First-principles data

1. At2AuRb3 [Immm]: r2SCAN+rVV10 energy above the hull (EAH) 50 meV/atom, crystal density 5.01 g cm⁻³, SOC-corrected formation energy -0.950 eV atom⁻¹
2. Cm ScAl3N4(010) [wurtzite (11-20)]/Pna21 ZnGeN2(010): r2SCAN+rVV10 with HSE06 band edges valence-band edge of ScAl3N4 above that of ZnGeN2 -0.724 eV, conduction-band edge of ScAl3N4 above that of ZnGeN2 1.05 eV
3. YVO3 [C2/c]: r2SCAN+U F_vib including zero-point energy at 50 K 65 meV/atom, F_vib including zero-point energy at 100 K 63 meV/atom, F_vib including zero-point energy at 200 K 55 meV/atom, F_vib including zero-point energy at 298 K 40 meV/atom, F_vib including zero-point energy at 600 K -44 meV/atom, F_vib including zero-point energy at 1000 K -211 meV/atom
4. Pb3Ti4SnW4O24 [P1]: r²SCAN net magnetic moment μ 0.00 μB/atom